formula & symmetry & method & cell volume V (Z = 4) [Å³] \\
\hline
SiC & Pmma & non-SCC DFTB (tight binding) & 89.56 \\